crystal & symmetry & functional & spin-orbit-induced spin splitting in the conduction band [meV] \\
\hline
W$_2$MoTe$_4$Se$_2$ & P3m1, No. 156 & r2SCAN + SOC & 19 \\